K2BiAsSnS6 [P3] by DFT (LDA) -> unit cell volume (Z = 1) 277.4 Å³
Na2PdS2 [Cmc21] by DFT-PBEsol -> unit cell volume 394.6 Å³, number of atoms in the cell 20
Ta2V3Ge [R-3m, #166] by DFT-r2SCAN -> unit cell volume (hexagonal axes) 269.1 Å³, number of formula units Z 3
InAuSb [F-43m, #216] by SevenNet-0 (machine-learned potential) -> unit cell volume (12 atoms) 312.1 Å³
Rb2MoCl6 [Fm-3m] by DFT-r2SCAN -> unit cell volume (Z = 4) 1007 Å³
LiAg3Cd2Ge2Se6Te2 [P1, #1] by DFT-PBEsol -> unit cell volume 424.8 Å³, number of atoms in the cell 16
Ru8Ga [I4/mmm, #139] by DFT-PBEsol -> unit cell volume 243.0 Å³, number of atoms in the cell 18
beta-In2Se3 by PBE+D3(BJ) -> unit cell volume (hexagonal axes, Z = 3) 371.5 Å³
Co4Cu [Cm, #8] by MEAM (force field) -> unit cell volume 226.4 Å³, number of formula units Z 4
Ca(ClO2)2 [C2/m] by r2SCAN+rVV10 -> unit cell volume 225.5 Å³, number of atoms in the cell 14
NbRuB3 [Cmcm, #63] by DFT-r2SCAN -> unit cell volume 188.4 Å³, number of atoms in the cell 20, volume per atom 9.420 Å³
KCuPdSe5 [P2_1/m, #11] by r2SCAN+rVV10 -> unit cell volume (Z = 2) 385.4 Å³
monoclinic tridymite (SiO2) [Cc, #9] by DFT-r2SCAN -> unit cell volume (Z = 48) 2130 Å³
CaPtOF2 [Pmmm] by DFT-r2SCAN -> unit cell volume (80 atoms) 1076 Å³
La6SnSb [Fm-3m, #225] by DFT-PBE -> unit cell volume (32 atoms) 1017 Å³, volume per atom 31.78 Å³
LiAg2Al3Te6 [P31m, #157] by vdW-DF3-opt1 -> unit cell volume 318.8 Å³, number of atoms in the cell 12